Calculated properties

I4/mcm Mo5Si3(110) on Fddd TiSi2(010), fit 3
functional: r2SCAN+rVV10
interfacial work of separation: 3.94 J/m^2
d_min (film–substrate): 2.32 angstrom
contact potential difference Φ(Mo5Si3) − Φ(TiSi2): 0.186 eV

bilayer Zr5P2S4
functional: r2SCAN+rVV10
remark: this method failed a lab check: work of separation
work of adhesion: 0.371 J/m^2

Pnma LaAsTe(100) on R-3 MgTiO3(0001), fit 2
functional: r2SCAN+rVV10
interfacial work of separation: 1.38 J/m^2
d_min (film–substrate): 2.42 angstrom
interface dipole potential: -0.0454 eV

film of GaSe(0001) (P63/mmc) on Na2O(111)
functional: r2SCAN+rVV10
interfacial work of separation: 0.29 J/m^2
d_min (film–substrate): 3.34 angstrom
interface dipole potential: 0.94 eV